Within HSE06 with spin–orbit coupling, rock salt PbTe in Fm-3m is found to have a undoped carriers of each sign (300 K) of 4.2e+16 per cm³, a undoped carriers of each sign (600 K) of 1.4e+18 per cm³ and a undoped carriers of each sign (900 K) of 7.6e+18 per cm³. Au3P11 in Cm was studied in r2SCAN with spin–orbit coupling (remark: The undoped crystal's own electrons and holes change the coefficient by 10 μV/K or more up to 10¹⁸ per cm³ at 900 K, and the second set's often at heavier doping and lower temperature too. Those values hang on the gap, and on giving electrons and holes the same relaxation time. r2SCAN usually makes a gap too narrow. HSE06 gives these bands a gap of 1.06 eV), where its undoped conductivity over relaxation time (600 K) equals 0.0094 ×10¹⁸ per Ω m s and its undoped conductivity over relaxation time (900 K) equals 0.14 ×10¹⁸ per Ω m s. Within DFT-r2SCAN, SrLa4ON4 in I4/m is found to have an electrons per atom (filled shells, N 2p) of 4.1 and a band centre from the valence band top (filled shells, N 2p) of -1.10 eV. Mg2RhO2(BO3) in Pbam was studied in DFT-r2SCAN, where its mean electron mass equals 1.20 m_e. Within DFT-r2SCAN, Hf2W7 in P-3m1 (-2% biaxial strain in the (0001) plane) is found to have a volume of 16.5 Å³/atom. Within DFT-r2SCAN, Cs2Mo5O16 in C2/c is found to have a r2SCAN gap without the coupling of 3.33 eV. BaCu4Al8 in I4/mmm was studied in DFT-r2SCAN, where its states at the Fermi level per eV per atom of its element (Ba 5d) equals 0.34, its states at the Fermi level per eV per atom of its element (Cu 3d) equals 0.067 and its states at the Fermi level per eV per atom of its element (Al 3p) equals 0.19. Within PBEsol on HSE06 bands, n-type carriers in ordered AlSb0.5As0.5 in P-4m2 is found to have a drift mobility at 300 K (a) of 1700 cm²/(V s) and a drift mobility at 300 K (c) of 1600 cm²/(V s).